formula & space group & method & result \\
\hline
Y$_2$Pt$_2$Ga & Immm & r2SCAN & N(E$_F$) 0.50 per eV per atom \\
LaPd$_2$Zn$_2$ & I4/mmm & PBEsol & K$_0$ 100 GPa \\
GaRhO3 & Cmc21 & r2SCAN+rVV10 & electron band mass 3.70 m0 \\
K$_6$H$_4$S & Cmcm & r2SCAN+rVV10 & electron band mass 1.50 m0 \\